Calculated properties

| Formula | Space group | Functional | Cell volume (Z = 4) [Å³] |
|---|---|---|---|
| Mg2CdSe2Te | Cmc21 | r2SCAN | 701.6 |